Calculated properties

Calculations on Cu2 Fe1 O4 (space group I4<sub>1</sub>/amd) with r²SCAN+U yield a mean atoms-in-molecules (AIM) basin volume for Cu of 8.9 Å³, a mean atoms-in-molecules (AIM) basin volume for Fe of 9.7 Å³ and a mean atoms-in-molecules (AIM) basin volume for O of 12.3 Å³. Calculations on K2 Mg1 Te6 U2 (space group C2/m) with r²SCAN+rVV10 yield a mean atoms-in-molecules (AIM) basin volume for K of 23.0 Å³, a mean atoms-in-molecules (AIM) basin volume for Mg of 7.2 Å³, a mean atoms-in-molecules (AIM) basin volume for U of 22.7 Å³ and a mean atoms-in-molecules (AIM) basin volume for Te of 50.4 Å³. With r²SCAN+rVV10, we obtain for Na3Ba3AsP2 (space group P-62m) a mean atoms-in-molecules (AIM) basin volume for Na of 10.5 Å³, a mean atoms-in-molecules (AIM) basin volume for Ba of 30.0 Å³, a mean atoms-in-molecules (AIM) basin volume for As of 50.6 Å³ and a mean atoms-in-molecules (AIM) basin volume for P of 42.6 Å³. With r²SCAN, we obtain for Ca1 Co1 N4 Nb2 (space group Cmcm) a mean atoms-in-molecules (AIM) basin volume for Ca of 11.0 Å³, a mean atoms-in-molecules (AIM) basin volume for Co of 9.1 Å³, a mean atoms-in-molecules (AIM) basin volume for Nb of 10.5 Å³ and a mean atoms-in-molecules (AIM) basin volume for N of 12.1 Å³. With r²SCAN, we obtain for ordered Cs<sub>0.8</sub>K<sub>0.2</sub>Au (space group P4/mmm) a mean atoms-in-molecules (AIM) basin volume for Cs of 36.0 Å³, a mean atoms-in-molecules (AIM) basin volume for K of 20.1 Å³ and a mean atoms-in-molecules (AIM) basin volume for Au of 41.4 Å³. With r²SCAN, we obtain for Al2 Hf1 Pd1 (space group P4/mmm) a mean atoms-in-molecules (AIM) basin volume for Hf of 17.8 Å³, a mean atoms-in-molecules (AIM) basin volume for Pd of 22.9 Å³ and a mean atoms-in-molecules (AIM) basin volume for Al of 12.2 Å³. Calculations on Br1 F3 Th1 (space group Pnma) with r²SCAN yield a mean atoms-in-molecules (AIM) basin volume for Th of 17.2 Å³, a mean atoms-in-molecules (AIM) basin volume for Br of 30.9 Å³ and a mean atoms-in-molecules (AIM) basin volume for F of 13.0 Å³. With r²SCAN+rVV10, we obtain for Br12 K3 Rb1 Zn4 (space group R32) a mean atoms-in-molecules (AIM) basin volume for Rb of 31.0 Å³, a mean atoms-in-molecules (AIM) basin volume for K of 21.7 Å³, a mean atoms-in-molecules (AIM) basin volume for Zn of 17.3 Å³ and a mean atoms-in-molecules (AIM) basin volume for Br of 45.3 Å³. Calculations on Au1 La2 Si2 (space group C2/m) with r²SCAN yield a mean atoms-in-molecules (AIM) basin volume for La of 23.8 Å³, a mean atoms-in-molecules (AIM) basin volume for Au of 27.0 Å³ and a mean atoms-in-molecules (AIM) basin volume for Si of 23.7 Å³. With r²SCAN+rVV10, we obtain for C30H37NO6 (space group P1) a mean atoms-in-molecules (AIM) basin volume for C of 8.1 Å³, a mean atoms-in-molecules (AIM) basin volume for H of 6.5 Å³, a mean atoms-in-molecules (AIM) basin volume for O of 15.1 Å³ and a mean atoms-in-molecules (AIM) basin volume for N of 10.5 Å³. Calculations on Pd2 Pt3 Rh2 (space group C2/m) with r²SCAN yield a mean atoms-in-molecules (AIM) basin volume for Rh of 13.8 Å³, a mean atoms-in-molecules (AIM) basin volume for Pd of 13.9 Å³ and a mean atoms-in-molecules (AIM) basin volume for Pt of 16.1 Å³. Calculations on Cu2 Li1 P2 Tb1 (space group P-3m1) with r²SCAN yield a mean atoms-in-molecules (AIM) basin volume for Li of 3.1 Å³, a mean atoms-in-molecules (AIM) basin volume for Tb of 16.1 Å³, a mean atoms-in-molecules (AIM) basin volume for Cu of 13.6 Å³ and a mean atoms-in-molecules (AIM) basin volume for P of 21.8 Å³. Calculations on Cs3 La2 Se6 Tb1 (space group C2/m) with r²SCAN+rVV10 yield a mean atoms-in-molecules (AIM) basin volume for Cs of 38.5 Å³, a mean atoms-in-molecules (AIM) basin volume for La of 22.4 Å³, a mean atoms-in-molecules (AIM) basin volume for Tb of 17.5 Å³ and a mean atoms-in-molecules (AIM) basin volume for Se of 39.4 Å³. With r²SCAN, we obtain for Fe2 Ge1 Mn1 (space group Fm-3m) a mean atoms-in-molecules (AIM) basin volume for Fe of 11.6 Å³, a mean atoms-in-molecules (AIM) basin volume for Mn of 10.8 Å³ and a mean atoms-in-molecules (AIM) basin volume for Ge of 14.6 Å³. Calculations on Co1 O4 P1 (space group Pc) with r²SCAN+U yield a mean atoms-in-molecules (AIM) basin volume for Co of 10.0 Å³, a mean atoms-in-molecules (AIM) basin volume for P of 2.8 Å³ and a mean atoms-in-molecules (AIM) basin volume for O of 18.1 Å³. Calculations on Ag1 Al1 Ti1 (space group Imma) with r²SCAN yield a mean atoms-in-molecules (AIM) basin volume for Ti of 13.5 Å³, a mean atoms-in-molecules (AIM) basin volume for Ag of 23.4 Å³ and a mean atoms-in-molecules (AIM) basin volume for Al of 13.3 Å³. Calculations on Bi2 F4 S1 (space group P4<sub>2</sub>/mnm) with r²SCAN yield a mean atoms-in-molecules (AIM) basin volume for Bi of 16.7 Å³, a mean atoms-in-molecules (AIM) basin volume for S of 23.7 Å³ and a mean atoms-in-molecules (AIM) basin volume for F of 11.7 Å³. With r²SCAN, we obtain for Ac2 Li1 S6 Sb1 (space group P2<sub>1</sub>/c) a mean atoms-in-molecules (AIM) basin volume for Li of 3.6 Å³, a mean atoms-in-molecules (AIM) basin volume for Ac of 24.2 Å³, a mean atoms-in-molecules (AIM) basin volume for Sb of 14.5 Å³ and a mean atoms-in-molecules (AIM) basin volume for S of 28.4 Å³. Calculations on Co2 Ga1 Mg2 (space group P4/mbm) with r²SCAN yield a mean atoms-in-molecules (AIM) basin volume for Mg of 6.2 Å³, a mean atoms-in-molecules (AIM) basin volume for Co of 21.4 Å³ and a mean atoms-in-molecules (AIM) basin volume for Ga of 20.4 Å³. Calculations on Ba4 Mg1 (space group Cmme) with r²SCAN yield a mean atoms-in-molecules (AIM) basin volume for Ba of 55.9 Å³ and a mean atoms-in-molecules (AIM) basin volume for Mg of 60.4 Å³. With r²SCAN, we obtain for Al2 Ga1 Ti2 (space group P4/m) a mean atoms-in-molecules (AIM) basin volume for Ti of 12.3 Å³, a mean atoms-in-molecules (AIM) basin volume for Ga of 20.3 Å³ and a mean atoms-in-molecules (AIM) basin volume for Al of 16.8 Å³. Calculations on Al1 Ni8 Y3 (space group R3m) with r²SCAN yield a mean atoms-in-molecules (AIM) basin volume for Y of 14.0 Å³, a mean atoms-in-molecules (AIM) basin volume for Ni of 14.6 Å³ and a mean atoms-in-molecules (AIM) basin volume for Al of 13.0 Å³. With r²SCAN+rVV10, we obtain for C<sub>9</sub>H<sub>10</sub>Br<sub>2</sub>N<sub>2</sub>O<sub>3</sub> (space group P-1) a mean atoms-in-molecules (AIM) basin volume for C of 8.3 Å³, a mean atoms-in-molecules (AIM) basin volume for H of 5.7 Å³, a mean atoms-in-molecules (AIM) basin volume for O of 17.6 Å³, a mean atoms-in-molecules (AIM) basin volume for N of 11.9 Å³ and a mean atoms-in-molecules (AIM) basin volume for Br of 33.7 Å³. With r²SCAN, we obtain for Ag1 O8 Sc1 W2 (space group C2/c) a mean atoms-in-molecules (AIM) basin volume for Ag of 16.9 Å³, a mean atoms-in-molecules (AIM) basin volume for Sc of 8.5 Å³, a mean atoms-in-molecules (AIM) basin volume for W of 9.1 Å³ and a mean atoms-in-molecules (AIM) basin volume for O of 13.0 Å³.